Formula; Symmetry; Case; Theory; Remark; Result; observed
Sc2Pt8As; P4/mmm, tetragonal; phosphorus substitutional on arsenic (P_As), substitution level 1/4; DFT-PBEsol; -; substitutional energy -0.74 eV; -
HfCr3Ge2; P63/mmc; -; DFT-r2SCAN; -; density of states at the Fermi level 0.41 per eV per atom; -
LaYZn2As2O2; P4mm, tetragonal; vacant yttrium site (Va_Y); DFT-HSE06; -; "ε(-1/0) − Ev 0.01 eV; Ec − ε(-1/0) 1.56 eV; ε(-2/-1) − Ev 0.06 eV; Ec − ε(-2/-1) 1.51 eV; ε(-3/-2) − Ev 0.13 eV; Ec − ε(-3/-2) 1.44 eV"; -
Sr2CoTaO6; Fm-3m; (100) surface, ending in CoTaO4 over Sr2O2, from the bulk band edges; r2SCAN+U; -; CBM depth below vacuum 3.84 eV; -
C3H9ClSi; P21/m, monoclinic; +1% equibiaxial strain in (100); HSE06+BSE; -; "Eb^exc of the direct-exciton ground state 1.615 eV; lowest dipole-allowed exciton energy 5.608 eV; refractive index at 589 nm including excitonic effects 1.689"; -
Cu2Cr3NbS8; C2, monoclinic; -; DFT-r2SCAN; -; computed energy band gap 0.00 eV; -
As4SO7; P-1, triclinic; external pressure of 1.5 GPa; r2SCAN+D3(BJ); -; "d_max from S to its first coordination shell 2.019 Å; volume change -7.800 %"; -
bcc W(110) on GdAlO3(100); -; -; r2SCAN+rVV10; -; "shortest nearest-neighbour distance across the interface 2.00 Å; interface dipole 1.22 eV"; -
Ru2Si deposited on Si(110), with O segregation; -; -; r2SCAN with HSE06 band edges; this method failed its lab check; "electron barrier height 0.69 eV; hole barrier height 0.43 eV"; -
AgAl11O17; Cmcm, orthorhombic; -; r2SCAN shifted to the HSE06 gap; -; "direct absorption edge (α = 1 μm⁻¹) 5.62 eV; computed absorption onset energy minus bandgap 0.62 eV; direct absorption edge (α = 10 μm⁻¹) 6.72 eV; coefficient of direct absorption for 589 nm light 0.00 per μm; theoretical maximum power conversion efficiency of a 0.5 μm thick solar cell from direct absorption 0.0 %"; -
Pb2V3O9; P1; -; DFT-HSE06; -; "computed minimum direct energy gap 3.02 eV; computed SOC-corrected band gap 3.00 eV"; -
Ir3Fe; Cmcm, orthorhombic; +2% equibiaxial strain in (001); N12; -; "N(E) within ~0.4 eV of EF 1.160 states/eV per atom; maximum local spin moment 2.247 μB"; -
Sc3Ni6Zn2; Im-3m; -; DFT-r2SCAN; -; "NN Ni–Zn separation 2.41 Å; NN Sc–Ni separation 2.58 Å"; -
Ta2WRu9; P4/mmm; neutral Ta-on-W antisite, 48-atom cell; r2SCAN+SOC; -; N(E) within ~0.4 eV of EF 1.020 states/eV per atom; -
Tl3CrSe3; P21/m, monoclinic; -; DFT-HSE06; -; computed energy band gap 0.34 eV; -
Sr2UCu2S5; C2/m; +1.5% shear strain between [001] and [010]; DFT-PBEsol; -; "mean nearest-neighbour (NN) spacing 2.454 Å; shortest Sr–X distance (X in the first shell) 2.914 Å; d_max from Sr to its first coordination shell 3.571 Å"; -
BaPdCu; P-6m2, hexagonal; -; DFT-r2SCAN; -; "hyperbolic bandwidth 0.00 eV; mean ε2 over 800–2500 nm (interband only, no Drude term) 10"; -
Y4Ir3Ga16; P4/mmm; -; DFT-r2SCAN; -; "ε2^inter(0.5 eV) 27; ε2^inter(0.75 eV) 22; ε2^inter(1 eV) 26; ε2^inter(1.25 eV) 30; ε2^inter(1.5 eV) 34; ε2^inter(2 eV) 30"; -
La4SiSb2; I-42d, tetragonal; -; r2SCAN+rVV10; -; "average volume of lanthanum atoms by Bader partitioning 25.3 Å³; average volume of silicon atoms by Bader partitioning 35.6 Å³; average volume of antimony atoms by Bader partitioning 40.9 Å³"; -
La3Ni; Pnma, orthorhombic; -; DFT-r2SCAN; -; "modulus of elasticity in shear 12 GPa; modulus of elasticity in tension 31 GPa"; -
ZrNiPdAl; P63mc, hexagonal; -; DFT-r2SCAN; -; "Zr 4d PDOS at EF (states/eV/Zr atom) 1.02; Ni 3d PDOS at EF (states/eV/Ni atom) 0.37; Pd 4d PDOS at EF (states/eV/Pd atom) 0.19; Al 3p PDOS at EF (states/eV/Al atom) 0.81"; -
C6H8Cl2N2Ni; P2/c, monoclinic; external pressure of 6 GPa; DFT-HSE06; -; computed energy band gap 3.49 eV; -
KNbS2; P63/mmc, hexagonal; arsenic substitutional on sulfur (As_S), under the most favorable growth conditions for the defect; r2SCAN with HSE06 band edges; -; "ΔEf(q = 0) with the Fermi energy at the VBM 1.27 eV; ΔEf(q = -1) with the Fermi energy at the VBM 1.33 eV"; -
Li3Y2AcS6; C2/m; -; DFT-r2SCAN; -; "E_above_hull 53 meV per atom; cohesive energy per atom 4.94 eV/atom; ρ 3.85 g/cm3; E_form (SOC) -2.083 eV/atom"; -
spinel ZnGa2O4; Fd-3m, cubic; external pressure of 3 GPa; DFT-PBEsol; -; "lowest optical phonon frequency at Γ (imaginary shown as negative) 127.0 1/cm; lattice thermal conductivity (κxx + κyy + κzz)/3 at 300 K 25.89 W m-1 K-1; directionally averaged lattice thermal conductivity at 300 K without isotope scattering 26.32 W m-1 K-1"; ZnGa2O4 (spinel, Fd-3m) at ambient pressure: thermal conductivity = 22.13 W/(m K) (single crystal, 298 K)
CuIn3Sn; C2/m, monoclinic; -; DFT-r2SCAN; -; "5s orbital population per Sn atom (occupied states) 1.6; EF-referenced center of mass of the occupied Sn 5s partial DOS -6.79 eV; 5p orbital population per Sn atom (occupied states) 2.6; EF-referenced center of mass of the occupied Sn 5p partial DOS -3.23 eV"; -
ordered Hf0.5Zr0.5O2; Pc, monoclinic; aluminum substitutional on zirconium paired with an aluminum substitutional on hafnium (Al_Zr–Al_Hf), ordered alloy structure; DFT-HSE06; "the host may rearrange around Al_Hf–Al_Zr(0); the host may rearrange around Al_Hf(+1); the host may rearrange around Al_Zr(+1)"; binding energy (Fermi level at the host's own trapped hole's level, energy cost of separating the pair) 0.79 eV; -
Mg8ZnAl2; Immm; -; DFT-r2SCAN; -; "ε2^inter(3 eV) 6.3; ε2^inter(5 eV) 1.0"; -
Cs2PaW3O12; R-3m; -; DFT-r2SCAN; -; "Pa 6d PDOS at EF (states/eV/Pa atom) 0.039; Pa 5f PDOS at EF (states/eV/Pa atom) 0.80; W 5d PDOS at EF (states/eV/W atom) 1.47; O 2p PDOS at EF (states/eV/O atom) 0.11"; -
alpha-quartz SiO2; -; vacant oxygen site paired with an arsenic substitutional on silicon (Va_O–As_Si); DFT-HSE06; -; "binding energy (Fermi energy at the conduction band edge, energy cost of separating the pair) 1.15 eV; binding energy (neutral pair from neutral constituents, energy cost of separating the pair) 2.24 eV"; -
double perovskite Sr2AlTaO6; Fm-3m; -; DFT-r2SCAN; -; "mean Bader effective charge QB of Sr 1.62 e; mean Bader effective charge QB of Al 2.60 e; mean Bader effective charge QB of Ta 2.98 e; mean Bader effective charge QB of O -1.47 e"; -
Er10Mn13C18; I-43m, cubic; -; DFT-r2SCAN; -; "modulus of elasticity in shear 103 GPa; modulus of elasticity in tension 251 GPa; Poisson ratio 0.22; ρ 8.46 g/cm3; B 151 GPa; AU 0.12"; -